Simulation summary

## CsCl-type zirconium cobalt
r2SCAN results
average Bader charge of Zr: 1.36 e
average Bader charge of Co: -1.36 e

## Rh2ZnAl (Fm-3m, no. 225)
r2SCAN results
average Bader charge of Rh: -1.24 e
average Bader charge of Zn: 0.47 e
average Bader charge of Al: 2.02 e

## AgBiSnS3 (P2_1/m, no. 11)
r²SCAN+rVV10 results
average Bader charge of Ag: 0.32 e
average Bader charge of Bi: 1.32 e
average Bader charge of Sn: 1.08 e
average Bader charge of S: -0.90 e

## MgZr2Nb (C2/m, no. 12)
r2SCAN results
average Bader charge of Mg: 0.93 e
average Bader charge of Zr: -0.17 e
average Bader charge of Nb: -0.60 e